First-principles data

ScAu2Al [Fm-3m] was studied in LDA, where its density of electronic states g(E) within roughly 0.2 eV on either side of the Fermi level equals 0.439 states/eV per atom and its mean carrier speed at the Fermi energy equals 7.024 10⁵ m/s. cubic NbTiMo<sub>2</sub> [Fm-3m] was studied in r²SCAN, where its density of electronic states g(E) within roughly 0.2 eV on either side of the Fermi level equals 1.099 states/eV per atom, its mean carrier speed at the Fermi energy equals 5.144 10⁵ m/s, its unscreened plasma energy averaged over polarisation directions equals 7.763 eV and its orientation-averaged ρλ product equals 5.197 10⁻¹⁶ Ω m². Within r²SCAN, trigonal Hf<sub>2</sub>ZrCN<sub>2</sub> [P-3m1] is found to have a density of electronic states g(E) within roughly 0.2 eV on either side of the Fermi level of 0.265 states/eV per atom, a G<sub>H</sub> of 183.4 GPa, an E<sub>VRH</sub> of 446.6 GPa, an elastic tensor component C<sub>11</sub> of 503.4 GPa, an elastic tensor component C<sub>12</sub> of 134.2 GPa and an elastic tensor component C<sub>13</sub> of 154.8 GPa. Within rev-vdW-DF2, monoclinic CoAgTe<sub>4</sub> [P2/m] (-0.75% (001) biaxial strain) is found to have a density of electronic states g(E) within roughly 0.2 eV on either side of the Fermi level of 0.582 states/eV per atom, a strain energy E<sub>s</sub> of 0.824 meV atom⁻¹ and a mean in-plane stress σ<sub>∥</sub> (positive = tensile) of -0.683 GPa. Within PBEsol, cubic LiIrAl<sub>2</sub> [Fm-3m] is found to have a density of electronic states g(E) within roughly 0.2 eV on either side of the Fermi level of 0.389 states/eV per atom, a mean carrier speed at the Fermi energy of 7.792 10⁵ m/s, a G<sub>H</sub> of 68.17 GPa, an E<sub>VRH</sub> of 176.9 GPa, an elastic tensor component C<sub>11</sub> of 188.4 GPa and an elastic tensor component C<sub>12</sub> of 124.4 GPa. Within LDA, β-LiPb [Pm-3m] is found to have a density of electronic states g(E) within roughly 0.2 eV on either side of the Fermi level of 0.327 states/eV per atom and a mean carrier speed at the Fermi energy of 14.45 10⁵ m/s. Within LDA, Si5C3Ge2 [R3m] (at 10 GPa) (remark: doubtful: the k-mesh, or the interpolation on it, may be too coarse) is found to have a density of electronic states g(E) within roughly 0.2 eV on either side of the Fermi level of 0.198 states/eV per atom. Within WC, HfTi2NbN4 [P-6m2] (on the lattice of HfZr2NbN4) is found to have a density of electronic states g(E) within roughly 0.2 eV on either side of the Fermi level of 0.473 states/eV per atom.